Calculated properties

When Ir₂Co₄Pt (space group C2, #5) is calculated with PBEsol+DMFT, the electronic specific heat coefficient is 83.30 mJ/(mol K²).
When NbZr₃N₄ (space group Pmmm, #47) is calculated with PBEsol+DMFT, the electronic specific heat coefficient is 6.632 mJ/(mol K²).
When HfNb3Rh12 (space group Im-3m) is calculated with PBEsol+DMFT, the electronic specific heat coefficient is 23.86 mJ/(mol K²).
We ran PBEsol+DMFT on YNbN₂ (space group R-3m, #166) and found that its electronic specific heat coefficient is 4.096 mJ/(mol K²).
When Y₂Re₃NiSi₄ (space group P-4m2, #115) is calculated with PBEsol+DMFT, the electronic specific heat coefficient is 14.65 mJ/(mol K²).
When Nb₄ZnAlC₂ (space group P-6m2, #187) is calculated with PBEsol+DMFT, the electronic specific heat coefficient is 9.216 mJ/(mol K²).
When Ba2Mg4CoPt (space group Amm2) (Amm2 order with 44% unlike pairs) is calculated with PBEsol+DMFT, the electronic specific heat coefficient is 20.808 mJ/(mol K²).
When WPt₂Co (space group Cmcm, #63) (at 4 GPa) is calculated with PBEsol+DMFT, the electronic specific heat coefficient is 15.696 mJ/(mol K²).
When W₅MoN₆ (space group P3m1, #156) is calculated with PBEsol+DMFT, the electronic specific heat coefficient is 21.36 mJ/(mol K²).
We ran PBEsol+DMFT on dicobalt nitride (Co2N) (space group Pnnm, #58) and found that its electronic specific heat coefficient is 14.337 mJ/(mol K²).
We ran PBEsol+DMFT on TiCo4Cu3 (space group I4/mmm) and found that its electronic specific heat coefficient is 84.64 mJ/(mol K²).
When Pd₂Tl₃ (space group P-3m1, #164) is calculated with PBEsol+DMFT, the electronic specific heat coefficient is 3.355 mJ/(mol K²).
When a (001) slab of ScFe₄P₂ (space group P4₂/mnm, #136) (5.3 Å film) is calculated with PBEsol+DMFT, the electronic specific heat coefficient is 135.31 mJ/(mol K²).
When D022 VPd₃ (space group I4/mmm, #139) (+2% biaxial strain in the (001) plane) is calculated with PBEsol+DMFT, the electronic specific heat coefficient is 17.948 mJ/(mol K²).
When YNi₃Cu₂ (space group P6/mmm, #191) is calculated with PBEsol+DMFT, the electronic specific heat coefficient is 13.704 mJ/(mol K²).
We ran PBEsol+DMFT on MoVTe₄ (space group P-6m2, #187) and found that its electronic specific heat coefficient is 19.218 mJ/(mol K²).
We ran PBEsol+DMFT on a (001) slab of Hf₂Mo₂C₃ (space group C2/m, #12) (5.2 Å film) and found that its electronic specific heat coefficient is 13.013 mJ/(mol K²).
We ran PBEsol+DMFT on V₂WNb₂ (space group R-3m, #166) and found that its electronic specific heat coefficient is 18.930 mJ/(mol K²).
When NiIr₅ (space group P-6m2, #187) (on the lattice of NiCu5) is calculated with PBEsol+DMFT, the electronic specific heat coefficient is 14.136 mJ/(mol K²).
When SrRhCoAs₂ (space group I-4m2, #119) is calculated with PBEsol+DMFT, the electronic specific heat coefficient is 13.235 mJ/(mol K²).
When C15 HfV₂ is calculated with PBEsol+DMFT, the electronic specific heat coefficient is 21.918 mJ/(mol K²). Experimentally, it has a Sommerfeld coefficient of 65.1 mJ/(mol K²) (Laves phase).
When CoNi₂Sn₄ (space group C2/m, #12) is calculated with PBEsol+DMFT, the electronic specific heat coefficient is 11.137 mJ/(mol K²).
When MgZrCo2 (space group Fm-3m) (+1.5% biaxial strain in the (110) plane) is calculated with PBEsol+DMFT, the electronic specific heat coefficient is 4.204 mJ/(mol K²).
When Co2Cu2Ni (space group P-1) is calculated with PBEsol+DMFT, the electronic specific heat coefficient is 94.30 mJ/(mol K²).
We ran PBEsol+DMFT on Co₅CuAl₄ (space group P4/mmm, #123) (at 2.5 GPa) and found that its electronic specific heat coefficient is 20.07 mJ/(mol K²).
We ran PBEsol+DMFT on V₅MoSi₂ (space group P-4m2, #115) and found that its electronic specific heat coefficient is 36.408 mJ/(mol K²).
We ran PBEsol+DMFT on Ti₂Ag₃ (space group I4/mmm, #139) and found that its electronic specific heat coefficient is 27.620 mJ/(mol K²).
When HfZrMoAu (space group F-43m, #216) is calculated with PBEsol+DMFT, the electronic specific heat coefficient is 7.892 mJ/(mol K²).
We ran PBEsol+DMFT on CaNiSb₂ (space group P4/nmm, #129) and found that its electronic specific heat coefficient is 5.688 mJ/(mol K²).
We ran PBEsol+DMFT on 1T-vanadium disulfide (VS2) (space group P-3m1, #164) (at 3 GPa) and found that its electronic specific heat coefficient is 6.840 mJ/(mol K²).
When Co₂Ni₃Al₄ (space group Pmmm, #47) is calculated with PBEsol+DMFT, the electronic specific heat coefficient is 118.89 mJ/(mol K²).
We ran PBEsol+DMFT on Ni₅SiP (space group P4/mmm, #123) and found that its electronic specific heat coefficient is 14.140 mJ/(mol K²).